First-principles data

1. CuBa (Pnma): DFT-r2SCAN colour parameter L* 79, CIELAB red-green coordinate a* -1, colour coordinate b* 12, CIELAB chroma C* 12
2. Cu₅MgY₄ (P4/mmm): DFT-r2SCAN electronic density of states at the Fermi level N(E_F) 0.56 per eV per atom
3. PbCo₂Sc (Fm3̄m): SevenNet-l3i5 (machine-learned potential) atomic volume 15.9 Å3/atom
4. PdNa₂F₄ (P2₁/c), (100) surface plane, outermost layer Na, subsurface 2 F, from the bulk band edges: DFT-HSE06 conduction band minimum below the vacuum level 2.40 eV
5. AlCo₉La₂ (Cmmm): DFT-r2SCAN PDOS(E_F) of lanthanum 5d orbitals per eV per atom of La 0.52, PDOS(E_F) of lanthanum 4f orbitals per eV per atom of La 0.076, PDOS(E_F) of cobalt 3d orbitals per eV per atom of Co 0.73, PDOS(E_F) of aluminum 3p orbitals per eV per atom of Al 0.40
6. PuMgPb₂O₆ (P2₁/c): r2SCAN+U average QTAIM charge of Pb 1.39 e, average QTAIM charge of Mg 1.77 e, average QTAIM charge of Pu 2.63 e, average QTAIM charge of O -1.20 e
7. CdMn7In16O32 (C2): r2SCAN+U bulk modulus B 156 GPa
8. Be₄TeO₇ (F4̄3m): DFT-r2SCAN CBM effective mass 0.35 mₑ
9. Ni₃CoSi₄ (Pmc2₁), -4.5% biaxial strain in the (001) plane: DFT-r2SCAN (remark: doubtful: two programs disagree under PBEsol) a-axis length 6.197 Å, unit cell dimension c 5.366 Å, maximum first-shell Ni–neighbour separation r_max 2.777 Å
10. NbLaGe (P4/nmm): DFT-r2SCAN elastic modulus c11 125 GPa, elastic modulus c12 88.1 GPa, elastic modulus c13 37.7 GPa, elastic modulus c33 103 GPa, elastic modulus c44 46.2 GPa, elastic modulus c66 58.6 GPa
11. SrCo2Ga2 (P4/nmm), (100) surface, 8.3 Å film: DFT-PBEsol net magnetic moment μ 0.18 Bohr magnetons per atom
12. Al₃Be₁₆Co₄ (P4̄3m): DFT-r2SCAN atomic volume 9.1 Å3/atom
13. MgCd₄Se₂Te₃ (Imm2): DFT-PBEsol wavenumber of the lowest-lying optical phonon at the Brillouin zone centre (negative if imaginary) 28.21 1/cm
14. Ca4TaNbAs6 (C2): DFT-HSE06 (remark: doubtful: it includes the strain energy of another functional's geometry) formation energy from the elements -0.85 eV per atom
15. DyNa₃Cl₆ (P2₁/c), point defect Clᵢ: r2SCAN+rVV10 with HSE06 band edges (remark: further charges may be stable; 4f levels left out) (1+/1-) CTL above the VBM 1.76 eV, (1+/1-) CTL below the CBM 5.00 eV
16. Cd₄MgTe₅ (R3m): r2SCAN+rVV10 formation energy from the elements -0.62 eV per atom